First-principles data

* AgCaGa₄ (C2/m): r2SCAN+D3(BJ)-ATM cell volume 465.8 Å³, number of formula units Z 4, volume per atom 19.41 Å³
* barium manganese arsenide (I4/mmm): hybrid DFT (HSE06) cell volume 241.5 Å³, number of atoms in the cell 10, volume per atom 24.15 Å³
* Ag₂MgSnTe₄ (I-4): DFT (r2SCAN) cell volume 538.4 Å³, number of atoms in the cell 16
* Cr3Si-type Nb₃Sb: DFT (r2SCAN) cell volume 147.3 Å³, number of formula units Z 2